Within r²SCAN, orthorhombic nickel palladium telluride NiPd2Te2 (Ibam) is found to have a CIELAB lightness L* of 81, an a* value of 1, a colour coordinate b* of 7 and a chroma (C*ab) of 7. Within r²SCAN, hexagonal Zr3Ru3Ge2B (P-62m) is found to have a CIELAB lightness L* of 79, an a* value of 0.00, a colour coordinate b* of 5 and a chroma (C*ab) of 5. Sr4TlSn3 (Pmm2) was studied in r²SCAN, where its CIELAB lightness L* equals 75, its a* value equals -3, its colour coordinate b* equals 1 and its chroma (C*ab) equals 3. BaMg4Au4 (P42/nmc) was studied in r²SCAN, where its CIELAB lightness L* equals 87, its a* value equals 0.00, its colour coordinate b* equals 5 and its chroma (C*ab) equals 5. Within r²SCAN, rhombohedral intermetallic FeRh2Cu2 (R-3m) is found to have a CIELAB lightness L* of 83, an a* value of -2, a colour coordinate b* of 0.00 and a chroma (C*ab) of 2. Within r²SCAN, tetragonal intermetallic Mg2ZrRh4Ga (P4/mmm) is found to have a CIELAB lightness L* of 77, an a* value of 1, a colour coordinate b* of 1 and a chroma (C*ab) of 2. tetragonal intermetallic TiTa2Rh9 (P4/mmm) was studied in r²SCAN, where its CIELAB lightness L* equals 83, its a* value equals 2, its colour coordinate b* equals 1 and its chroma (C*ab) equals 2. hexagonal intermetallic BaIr (P63/mmc) was studied in r²SCAN+rVV10, where its CIELAB lightness L* equals 67, its a* value equals 0.00, its colour coordinate b* equals -1 and its chroma (C*ab) equals 1. Within r²SCAN, orthorhombic intermetallic CaPd2Ga5 (Immm) is found to have a CIELAB lightness L* of 86, an a* value of -2, a colour coordinate b* of 5 and a chroma (C*ab) of 5. Within r²SCAN, TiVMo2 (P4/mmm) is found to have a CIELAB lightness L* of 81, an a* value of -1, a colour coordinate b* of 2 and a chroma (C*ab) of 2. Within r²SCAN, tetragonal calcium rhodium arsenide CaRhAs2 (I4/mmm) is found to have a CIELAB lightness L* of 76, an a* value of -1, a colour coordinate b* of -1 and a chroma (C*ab) of 2. tetragonal intermetallic HfNbAl2 (P4/mmm) was studied in r²SCAN, where its CIELAB lightness L* equals 75, its a* value equals 6, its colour coordinate b* equals 2 and its chroma (C*ab) equals 6. Within r²SCAN, tetragonal Ca2Pd4SbAs3 (P-4m2) is found to have a CIELAB lightness L* of 77, an a* value of 4, a colour coordinate b* of 29 and a chroma (C*ab) of 29. Within r²SCAN, hexagonal samarium platinum arsenide SmPtAs (P63/mmc) is found to have a CIELAB lightness L* of 72, an a* value of 0.00, a colour coordinate b* of 5 and a chroma (C*ab) of 5. NaBa3Si23 silicon clathrate was studied in r²SCAN, where its CIELAB lightness L* equals 63, its a* value equals 0.00, its colour coordinate b* equals -15 and its chroma (C*ab) equals 15. Mg6Ag5Au (Cmmm) was studied in r²SCAN, where its CIELAB lightness L* equals 91, its a* value equals -4, its colour coordinate b* equals -4 and its chroma (C*ab) equals 5.